{"compound": "Ga2InBN4", "space_group": "P3m1", "method": "PET-OMat-S (machine-learned potential)", "unit cell volume (Z = 1) [Å³]": 90.66, "volume per atom [Å³]": 11.33}
{"compound": "cesium niobium bismuth oxide Cs3Nb2BiO9", "space_group": "P-3m1", "method": "vdW-DF3-opt1", "unit cell volume (15 atoms) [Å³]": 217.9}
{"compound": "NbRh3In2", "space_group": "P4/mmm", "method": "GGA-PBEsol", "unit cell volume [Å³]": 95.60, "number of atoms in the cell": 6, "volume per atom [Å³]": 15.93}
{"compound": "MgTiPt6", "space_group": "P4/mmm", "method": "r²SCAN", "unit cell volume (8 atoms) [Å³]": 120.5}
{"compound": "beryllium selenide BeSe", "space_group": "P-3m1", "method": "r²SCAN+rVV10", "unit cell volume [Å³]": 73.95, "number of formula units Z": 2}
{"compound": "antiperovskite InLa3N", "method": "r²SCAN", "unit cell volume [Å³]": 135.5, "number of atoms in the cell": 5}
{"compound": "Cs3SnPS7", "space_group": "P-1", "method": "r²SCAN+rVV10", "unit cell volume [Å³]": 743.0, "number of atoms in the cell": 24}
{"compound": "cubic Zr3N4", "method": "r²SCAN", "unit cell volume (28 atoms) [Å³]": 311.1}
{"compound": "indium gallium aluminum phosphide InGaAl2P4", "space_group": "P-4m2", "method": "r²SCAN", "unit cell volume [Å³]": 173.0, "number of formula units Z": 1}
{"compound": "BAl2InSb2As2", "space_group": "P2", "method": "GGA-PBEsol", "unit cell volume [Å³]": 194.3, "number of atoms in the cell": 8}
{"compound": "lithium niobium oxide LiNbO3", "space_group": "C2/m", "method": "MACE-MPA-0 (machine-learned potential)", "unit cell volume [Å³]": 253.3, "number of formula units Z": 4, "volume per atom [Å³]": 12.66}
{"compound": "intermetallic KLi2Bi", "space_group": "Fm-3m", "method": "r²SCAN", "unit cell volume [Å³]": 394.7, "number of formula units Z": 4}
{"compound": "Cr2Nb4C3P3", "space_group": "C2/c", "method": "r²SCAN", "unit cell volume [Å³]": 618.2, "number of formula units Z": 4, "volume per atom [Å³]": 12.88}
{"compound": "SnAs", "space_group": "C2/m", "method": "optB88-vdW", "unit cell volume [Å³]": 712.5, "number of formula units Z": 12, "volume per atom [Å³]": 29.69}
{"compound": "intermetallic Ni4Ag", "space_group": "C2/m", "method": "EAM (force field)", "unit cell volume [Å³]": 124.3, "number of formula units Z": 2}
{"compound": "pyrite-type HInO2", "method": "PET-OMat-S+D3(BJ) (machine-learned potential)", "unit cell volume (Z = 4) [Å³]": 154.1}
{"compound": "zinc iridium germanide ZnIr2Ge", "space_group": "Fm-3m", "method": "GGA-PBEsol", "unit cell volume (16 atoms) [Å³]": 218.8, "volume per atom [Å³]": 13.67}
{"compound": "BaC2N2Se2", "space_group": "C2/c", "method": "PET-OMat-S (machine-learned potential)", "unit cell volume (28 atoms) [Å³]": 689.9}
{"compound": "yttrium indium aluminum oxide YIn2AlO6", "space_group": "R3", "method": "GGA-PBE", "unit cell volume (hexagonal axes, 30 atoms) [Å³]": 376.1}
{"compound": "cesium calcium lanthanum bromide CsCaLaBr6", "space_group": "P312", "method": "vdW-DF3-opt1", "remark": "doubtful: it relaxed to a cell whose proportions differ from the given one's by over 8%", "unit cell volume (9 atoms) [Å³]": 360.5, "volume per atom [Å³]": 40.05}
{"compound": "Ba4SiCl4", "space_group": "C2/m", "method": "GGA-PBEsol", "unit cell volume (18 atoms) [Å³]": 692.4, "volume per atom [Å³]": 38.47}
{"compound": "PdCd2Zn", "space_group": "Pmm2", "method": "GGA-PBEsol", "unit cell volume (4 atoms) [Å³]": 66.98, "volume per atom [Å³]": 16.74}
{"compound": "cobalt aluminum oxide CoAl3O6", "space_group": "Pc", "method": "r²SCAN", "unit cell volume (Z = 2) [Å³]": 170.0}
{"compound": "intermetallic Mo2Ga", "space_group": "I4/mmm", "method": "r²SCAN", "unit cell volume [Å³]": 91.68, "number of atoms in the cell": 6}
{"compound": "ordered ZnSn0.5Si0.5P2", "space_group": "I-4", "method": "Hartree-Fock+SOC", "unit cell volume [Å³]": 357.0, "number of atoms in the cell": 16, "volume per atom [Å³]": 22.31}
{"compound": "Sc2SeTe", "space_group": "C2/m", "method": "r²SCAN+D3(BJ)", "unit cell volume [Å³]": 179.1, "number of formula units Z": 2}
{"compound": "intermetallic Zr4PdZn", "space_group": "P4/mmm", "method": "r²SCAN+SOC", "unit cell volume [Å³]": 120.9, "number of formula units Z": 1}
{"compound": "Hf2SiN4", "space_group": "P-3m1", "method": "TPSS", "unit cell volume [Å³]": 93.68, "number of formula units Z": 1}
{"compound": "cesium manganese bromide Cs3MnBr5", "space_group": "I4/mcm", "method": "r²SCAN", "unit cell volume [Å³]": 1451, "number of formula units Z": 4, "volume per atom [Å³]": 40.31}
{"compound": "niobium tin oxide NbSnO4", "space_group": "Cmmm", "method": "r²SCAN", "unit cell volume (12 atoms) [Å³]": 145.1}
{"compound": "intermetallic Mg8Ag6Sn", "space_group": "R-3", "method": "GGA-PBEsol", "unit cell volume (hexagonal axes, 45 atoms) [Å³]": 928.4}
{"compound": "wurtzite SiC", "method": "PBEsol+D3", "unit cell volume [Å³]": 41.67, "number of formula units Z": 2}